Al5 Ir1 [Pmmm, orthorhombic] by PET-OMAD-S (machine-learned potential) -> conventional cell volume 89.48 Å³, number of atoms in the cell 6
At1 Br1 Ca1 [C2/m, monoclinic] by r²SCAN+rVV10 -> conventional cell volume (Z = 4) 455.8 Å³
Si2 Ta1 Zr1 [P4/mmm, tetragonal] by DFT (PBEsol) -> conventional cell volume 70.66 Å³, number of atoms in the cell 4
As1 S1 Sc4 Se1 Te1 [P2/m, monoclinic] by DFT-LDA -> conventional cell volume 156.2 Å³, number of formula units Z 1